| formula | space group | system | method | remark | result |
|---|---|---|---|---|---|
| Cd3GeTe4 | Pm-3m | - | PET-OMat-S (machine-learned potential) | - | formation enthalpy -0.23 eV per atom |
| P-6m2 WN(10-10) on P6/mmm YSi2(10-10), fit 2 | - | - | r²SCAN+rVV10 | - | work of interfacial separation 1.02 J/m²; minimum distance across the interface d<sub>min</sub> 1.85 Å; contact potential 0.468 eV |
| Ba<sub>2</sub>Zn<sub>2</sub>P<sub>2</sub>O | C2/m | - | DFT (r2SCAN) | - | F<sub>vib</sub> including zero-point energy at 50 K 32 meV/atom; F<sub>vib</sub> including zero-point energy at 100 K 28 meV/atom; F<sub>vib</sub> including zero-point energy at 200 K 8 meV/atom; F<sub>vib</sub> including zero-point energy at 298 K -22 meV/atom; F<sub>vib</sub> including zero-point energy at 600 K -157 meV/atom; F<sub>vib</sub> including zero-point energy at 1000 K -396 meV/atom |
| Mg<sub>2</sub>HfVO<sub>6</sub> | P1 | - | r²SCAN+U | - | net magnetic moment μ 0.10 μB/atom |
| RbEu<sub>4</sub>F<sub>10</sub> | I4/mmm | - | DFT (r2SCAN) | - | formation enthalpy -4.02 eV per atom |
| Mg<sub>3</sub>PdGa<sub>3</sub> | C2/m | - | DFT (r2SCAN) | - | volume-normalized absorption cross section of a small nanosphere in water (400–700 nm) 11 μm²/μm³; volume-normalized absorption cross section of a small nanosphere in water (700–1350 nm) 3.0 μm²/μm³ |
| hexagonal BN(0001)/KInTe<sub>2</sub>(100) heterojunction | - | - | r²SCAN+rVV10 with HSE06 band edges | - | valence band discontinuity ΔE<sub>v</sub> (positive if higher in the film) -0.884 eV; conduction band discontinuity ΔE<sub>c</sub> (positive if higher in the film) 3.02 eV |
| ScIn(BO<sub>3</sub>)<sub>2</sub> | R-3 | Mg<sub>Sc</sub> | r²SCAN with HSE06 band edges | further charges may be stable | emission linewidth at room temperature for electron capture by the 0 charge state 0.79 eV |
| Sc<sub>2</sub>Rh<sub>3</sub>Sn | P-3m1 | - | DFT (r2SCAN) | - | unscreened Drude plasma energy 3.75 eV; smallest principal Drude plasma energy ħω_p 3.58 eV; lowest plasmon energy ħω_pl 13.49 eV; percentage of solar radiation absorbed by an opaque slab 49 %; visible transmittance T<sub>vis</sub> at a film thickness of 10 nm 35 %; hyperbolic window width 0.00 eV |
| SnGeO<sub>3</sub> | R-3 | (0001) face, Sn-terminated, with 3 O beneath | r²SCAN+rVV10 | - | Δz of surface Sn (positive away from the slab center) 0.01 Å |
| ZnGa2GeN4 | I-42m | Ga vacancy, in equilibrium with the phases into which the crystal would decompose | r²SCAN with HSE06 band edges | - | formation energy at the VBM for charge state +3 4.96 eV; formation energy at the VBM for charge state +2 5.37 eV; formation energy at the VBM for charge state 0 6.79 eV; formation energy at the VBM for charge state -1 8.34 eV; formation energy at the VBM for charge state -2 10.24 eV; formation energy at the VBM for charge state -3 12.65 eV |
| Sr<sub>2</sub>Au<sub>6</sub>ZnAl | C2/m | - | DFT (r2SCAN) | - | electric field gradient (EFG) V<sub>zz</sub> at strontium nuclei 2.02 ×10²¹ V/m²; electric field gradient asymmetry η at the strontium nucleus 0.02; Sr NQCC (absolute value) 14.9 MHz; highest nuclear quadrupole resonance frequency of strontium 2.49 MHz; electric field gradient (EFG) V<sub>zz</sub> at zinc nuclei -6.04 ×10²¹ V/m²; electric field gradient asymmetry η at the zinc nucleus 0.08 |
| Ce(NH<sub>3</sub>)<sub>3</sub>Cl<sub>3</sub> | P-1 | - | hybrid DFT (HSE06) | - | calculated energy band gap 4.77 eV |
| FeRhPtAu<sub>5</sub> | Pmm2 | - | DFT (PBEsol) | - | D(E) averaged from about 0.2 eV below to about 0.2 eV above E<sub>F</sub> 0.652 states/eV per atom; spin polarization ratio near the Fermi energy -39.89 %; VRH shear modulus G 40.06 GPa; E<sub>VRH</sub> 112.4 GPa; largest local magnetic moment (spin contribution) 3.218 μB; Poisson's ratio (Hill) 0.403 |
| Sr<sub>4</sub>AgSn<sub>8</sub> | Pmm2 | - | DFT (r2SCAN) | - | bandgap calculated with spin–orbit coupling (SOC) 0.00 eV |
| La<sub>2</sub>Pd<sub>2</sub>In<sub>3</sub> | C2/m | - | DFT (r2SCAN) | - | elastic constant C<sub>44</sub> 44.7 GPa; elastic constant C<sub>55</sub> 26.5 GPa; elastic constant C<sub>66</sub> 21.9 GPa; elastic constant C<sub>15</sub> 6.7 GPa; elastic constant C<sub>25</sub> -3.1 GPa; elastic constant C<sub>35</sub> 4.8 GPa |